Ba8Se3S4 (space group C2/m) by r2SCAN+rVV10 => average QTAIM charge of Ba 1.36 e, average QTAIM charge of Se -1.48 e, average QTAIM charge of S -1.50 e
Ru₂Y₃ (space group I4/mmm) by r2SCAN+rVV10 => bulk modulus B 78 GPa
FeIrNi₄ (space group Cmmm) by r2SCAN => interband imaginary permittivity ε″ at 3 eV 16, interband imaginary permittivity ε″ at 5 eV 5.5
Cu3Ga (space group Fm-3m), on the lattice of Co3Ga by PBEsol => bulk modulus B 233 GPa
CCoTi₃ (space group Cmcm) by r2SCAN => elastic tensor component C44 71.1 GPa, elastic tensor component C55 94.3 GPa, elastic tensor component C66 105 GPa
H₆LaNaNi (space group P3m1) by r2SCAN shifted to the HSE06 gap => ordinary refractive index at 589 nm 4.30, index of refraction along c at a wavelength of 589 nm 2.86
Fe₂MnPd (space group Cmmm) by MS0 (remark: not the ground state; doubtful) => volume 13.4 Å^3/atom
FrI₅Rb₄ (space group R3̄m) by r2SCAN+rVV10 => energy above the convex hull 13 meV/atom, density ρ 3.93 g/cm^3, heat of formation with spin-orbit effects included -1.691 eV per atom